Simulation summary

Task: estimate the r²SCAN and HSE06 result for TaRuSrO₆ (P312).
Answer: highest LO frequency of the IR-active modes 723 cm^-1

Q: What does r²SCAN+U and HSE06 give for Ti₂NiO₅ (C2/c)?
A: The highest LO frequency of the IR-active modes is 891 cm^-1.

Task: estimate the DFT (r2SCAN) result for CaNb4O11 (P6322).
Answer: highest LO frequency of the IR-active modes 883 cm^-1

Q: What does r²SCAN and r²SCAN+rVV10 give for VCuRb₂S₄ (Fddd)?
A: The highest LO frequency of the IR-active modes is 498 cm^-1.

Task: estimate the r²SCAN+U and HSE06 result for graftonite Fe3(PO4)2 (P21/c).
Answer: highest LO frequency of the IR-active modes 1170 cm^-1

Q: What does r²SCAN and r²SCAN+rVV10 give for GaGeTe (R3̄m)?
A: The highest LO frequency of the IR-active modes is 276 cm^-1.

Task: estimate the DFT (r2SCAN) result for VYO₄ (I4₁/amd).
Answer: highest LO frequency of the IR-active modes 968 cm^-1

Q: What does r²SCAN and r²SCAN+rVV10 give for o-SiP₂ (Pnma)?
A: The highest LO frequency of the IR-active modes is 544 cm^-1.

Q: What does DFT (r2SCAN) give for CuLa₃O₂S₃ (Pnma)?
A: The highest LO frequency of the IR-active modes is 498 cm^-1.

Q: What does DFT (r2SCAN) give for AlLu₃O₆ (Cmc2₁)?
A: The highest LO frequency of the IR-active modes is 808 cm^-1.

Q: What does DFT (r2SCAN) give for Sn2ClF3 (P213)?
A: The highest LO frequency of the IR-active modes is 461 cm^-1.

Task: estimate the DFT (r2SCAN) result for ZnRb₂H₄ (Pnma).
Answer: highest LO frequency of the IR-active modes 1559 cm^-1

Task: estimate the DFT (r2SCAN) result for Al₃ScC₃ (P6₃/mmc).
Answer: highest LO frequency of the IR-active modes 856 cm^-1

Task: estimate the r²SCAN and r²SCAN+rVV10 result for InIrSe3 (R-3).
Answer: highest LO frequency of the IR-active modes 232 cm^-1

Q: What does r²SCAN and HSE06 give for CuSr₂Si₂O₇ (P4̄2₁m)?
A: The highest LO frequency of the IR-active modes is 1070 cm^-1.

Task: estimate the DFT (r2SCAN) result for RbGe₃NbO₉ (P6̄c2).
Answer: highest LO frequency of the IR-active modes 926 cm^-1

Q: What does DFT (r2SCAN) give for Zn₃Rb₂O₄ (C2/c)?
A: The highest LO frequency of the IR-active modes is 575 cm^-1.

Task: estimate the DFT (r2SCAN) result for Al₂₂Mg₇O₄₀ (Cm).
Answer: highest LO frequency of the IR-active modes 924 cm^-1

Q: What does DFT (r2SCAN) give for AgBi(SeO4)2 (I-4)?
A: The highest LO frequency of the IR-active modes is 880 cm^-1.

Task: estimate the DFT (r2SCAN) result for perovskite SnCaO₃.
Answer: highest LO frequency of the IR-active modes 726 cm^-1

Task: estimate the r²SCAN and r²SCAN+rVV10 result for chalcopyrite GaAgSe₂.
Answer: highest LO frequency of the IR-active modes 268 cm^-1

Task: estimate the PBEsol+U result for orthoferrite FeEuO₃ (Pnma).
Answer: highest LO frequency of the IR-active modes 615 cm^-1

Q: What does r²SCAN and r²SCAN+rVV10 give for Bi₂O₆C₄ (C2/m)?
A: The highest LO frequency of the IR-active modes is 1626 cm^-1.

Q: What does DFT (r2SCAN) give for Lu4Hf3O12 (P-1)?
A: The highest LO frequency of the IR-active modes is 716 cm^-1.